DFT results

Q: What does r2SCAN+rVV10 give for LaCuTeS [P21/c]?
A: The D_calc is 6.44 g/cc, the energy above the convex hull of competing phases is -27 meV per atom and the cohesive energy is 5.00 eV atom⁻¹.

Task: estimate the r²SCAN result for Au4K2S3 [No. 113].
Answer: D_calc 6.98 g/cc and cohesive energy 3.30 eV atom⁻¹

Task: estimate the r2SCAN+rVV10 result for BaSbTe3F [P4/nmm].
Answer: D_calc 6.09 g/cc, energy above the convex hull of competing phases 125 meV per atom, cohesive energy 3.58 eV atom⁻¹ and D(E_F) 0.27 per eV per atom

Task: estimate the r²SCAN result for B4NiTh [No. 123].
Answer: D_calc 8.72 g/cc, energy above the convex hull of competing phases -32 meV per atom, cohesive energy 6.53 eV atom⁻¹ and D(E_F) 0.24 per eV per atom

Q: What does r²SCAN give for H6Rh2Y [No. 12]?
A: The D_calc is 6.19 g/cc, the energy above the convex hull of competing phases is 21 meV per atom, the cohesive energy is 3.61 eV atom⁻¹ and the D(E_F) is 0.09 per eV per atom.

Q: What does r2SCAN+rVV10 give for EuI3Tl [No. 63]?
A: The D_calc is 5.95 g/cc, the energy above the convex hull of competing phases is -1 meV per atom and the cohesive energy is 3.23 eV atom⁻¹.

Task: estimate the r²SCAN result for Ge2Li3MgPd2 [No. 122].
Answer: D_calc 5.84 g/cc, energy above the convex hull of competing phases 2 meV per atom, cohesive energy 3.34 eV atom⁻¹ and D(E_F) 0.32 per eV per atom

Q: What does r²SCAN give for UPt5 [F-43m]?
A: The D_calc is 19.38 g/cc, the energy above the convex hull of competing phases is -10 meV per atom, the cohesive energy is 6.27 eV atom⁻¹ and the D(E_F) is 0.46 per eV per atom.